{"formula": "ZrGeO4", "sg": "I41/a", "case": "neutral Zr vacancy, Zr-rich", "xc": "r2SCAN", "ΔM_net [μB]": 0.0}
{"formula": "G-La2Si2O7", "sg": "P21/c", "case": "neutral Si vacancy, site 4e at 0.41 0.51 0.68, Si-rich", "xc": "r2SCAN", "ΔM_net [μB]": 0.0}
{"formula": "CdS", "sg": "P63mc", "case": "neutral Cd vacancy, site 2b at 1/3 2/3 0.25, Cd-rich", "xc": "r2SCAN+rVV10", "ΔM_net [μB]": 0.0}
{"formula": "magnesium metaniobate", "sg": "Pbcn, no. 60", "case": "neutral V(Mg), magnesium chemical potential at its upper limit", "xc": "r2SCAN", "ΔM_net [μB]": 0.0}
{"formula": "Ba3Ti3O8", "sg": "P-1", "case": "neutral Ba vacancy, site 2i at 0.34 0.33 0.67, Ba-rich", "xc": "r2SCAN+U", "ΔM_net [μB]": 2}
{"formula": "CaHfS3", "sg": "Pnma", "case": "neutral Hf vacancy, Hf-rich", "xc": "r2SCAN", "ΔM_net [μB]": 0.0}
{"formula": "CrP2O7", "sg": "P2_1, no. 4", "case": "neutral V(Cr), chromium chemical potential at its upper limit", "xc": "r2SCAN+U", "ΔM_net [μB]": -2}
{"formula": "rock salt nickel monoxide", "case": "neutral V(Ni), nickel chemical potential at its upper limit", "xc": "r2SCAN+U", "ΔM_net [μB]": 0.0}